Computed values

crystal & space group & method & result \\
\hline
rhombohedral PdCu & R-3m, rhombohedral & EAM (force field) & unit cell volume (hexagonal axes) 81.24 Å³; number of atoms in the cell 6; volume per atom 13.54 Å³ \\
ScZrNO2 & I212121 & r²SCAN & unit cell volume 250.8 Å³; number of formula units Z 4 \\